Formula; Space group; Functional; Remark; Result
monoclinic CuTa5; C2/m, No. 12; r2SCAN+rVV10; -; "unit cell volume 203.3 Å³; number of formula units Z 2; volume per atom 16.94 Å³"
MgZr3Au2NiAl2; Amm2; DFT-LDA; -; "cell volume V 312.5 Å³; number of atoms in the cell 18"
monoclinic Ta2ScC3; C2/m, No. 12; r2SCAN meta-GGA; -; "conventional cell volume 273.8 Å³; number of formula units Z 4; volume per atom 11.41 Å³"
tetragonal Zn2Rh4HfSi; P4/mmm, No. 123; r2SCAN meta-GGA; -; "cell volume 111.3 Å³; number of atoms in the cell 8"
orthorhombic Mg12RbCs2As9; Cmmm, No. 65; PET-MAD-S 1.6 (machine-learned potential); -; "unit cell volume (48 atoms) 1279 Å³; volume per atom 26.64 Å³"
rock-salt HgS; Fm-3m; DFT (PBEsol); doubtful; volume of the unit cell (Z = 4) 163.1 Å³
MgZn2S3; Pmn21; PET-MAD-S 1.6 (machine-learned potential); -; unit cell volume (12 atoms) 246.8 Å³
MoPt; P-6m2; MEAM (force field); -; cell volume V (2 atoms) 30.11 Å³
hexagonal GaInSeS; P-6m2, No. 187; r2SCAN+rVV10; -; "unit-cell volume 203.9 Å³; number of formula units Z 2; volume per atom 25.49 Å³"
tetragonal ZnCaSe2; I-42d, No. 122; r2SCAN meta-GGA; -; "unit cell volume 412.2 Å³; number of atoms in the cell 16"
monoclinic Ge5Sn; P2/m, No. 10; SevenNet-l3i5 (machine-learned potential); -; "cell volume V 306.4 Å³; number of formula units Z 2"
orthorhombic GaTc4Hf; Cmmm, No. 65; r2SCAN meta-GGA; -; "unit cell volume 180.8 Å³; number of atoms in the cell 12"
orthorhombic LaBa; Cmmm, No. 65; MACE-MPA-0 (machine-learned potential); doubtful: it relaxed to a cell whose proportions differ from the given one's by over 8%; "cell volume (4 atoms) 189.8 Å³; volume per atom 47.45 Å³"
tetragonal scheelite VBiO4; -; revTPSS; -; "cell volume V 306.2 Å³; number of atoms in the cell 24; volume per atom 12.76 Å³"
orthorhombic NiPtIrTi; Pmmm, No. 47; r2SCAN+rVV10; -; "unit cell volume 54.00 Å³; number of formula units Z 1; volume per atom 13.50 Å³"
monoclinic Sc2AgLiSe4; P2/m, No. 10; r2SCAN meta-GGA; -; "volume of the unit cell (8 atoms) 171.8 Å³; volume per atom 21.48 Å³"
orthorhombic SbVSe4; Imma, No. 74; DFT (PBEsol); -; "cell volume V 584.2 Å³; number of formula units Z 4"
orthorhombic PtY4S2; Cmcm, No. 63; r2SCAN meta-GGA; -; unit cell volume (28 atoms) 667.0 Å³
Cu3RuO6; R-3; r2SCAN meta-GGA; -; "unit cell volume (hexagonal axes) 603.6 Å³; number of atoms in the cell 60; volume per atom 10.06 Å³"
hexagonal NbZrSi; P-62m, No. 189; HSE06 hybrid DFT; -; volume of the conventional unit cell (Z = 3) 161.1 Å³
BaPbO3; Imma; r2SCAN meta-GGA; -; "unit cell volume 317.0 Å³; number of formula units Z 4; volume per atom 15.85 Å³"
L12 Al3Sc; Pm-3m, No. 221; vdW-DF2; -; "cell volume (Z = 1) 70.92 Å³; volume per atom 17.73 Å³"
bronze-phase TiO2; -; rigid-ion Morse (force field); doubtful: it relaxed to a cell whose proportions differ from the given one's by over 8%; "cell volume 294.1 Å³; number of formula units Z 8; volume per atom 12.25 Å³"
colquiriite-type AlSrLiF6; -; MS2; -; "cell volume V 228.8 Å³; number of atoms in the cell 18"
GdDyC4; Cmmm; r2SCAN meta-GGA; -; "volume of the unit cell 169.6 Å³; number of atoms in the cell 12"
tetragonal B2AsN; P-4m2, No. 115; r2SCAN meta-GGA; -; unit cell volume (Z = 1) 38.17 Å³
tetragonal Al5PtNi4; P4/mmm, No. 123; r2SCAN meta-GGA; -; "cell volume V 122.8 Å³; number of atoms in the cell 10; volume per atom 12.28 Å³"
rutile TaO2; P4_2/mnm, No. 136; r2SCAN meta-GGA; -; "volume of the conventional unit cell 70.26 Å³; number of formula units Z 2"
triclinic CuC5NH3I4; P-1, No. 2; r2SCAN+rVV10; -; "unit cell volume 546.3 Å³; number of atoms in the cell 28"
Hf2Cu2Si2AsP; P4mm; HSE06 hybrid DFT; -; unit cell volume (8 atoms) 123.7 Å³
Ge7C3; Imm2; SevenNet-l3i5 (machine-learned potential); doubtful: it relaxed to a cell whose proportions differ from the given one's by over 8%; unit cell volume (Z = 2) 324.0 Å³
monoclinic Mn2MgO4; Cm, No. 8; r2SCAN+U; -; "volume of the unit cell 300.7 Å³; number of atoms in the cell 28; volume per atom 10.74 Å³"